Computed values

| formula | symmetry | theory | ε(0) | lab value |
|---|---|---|---|---|
| wurtzite aluminum arsenide | P63mc | DFT-PBE | 12 | AlAs (F-43m): static permittivity = 10.06 (300 K) |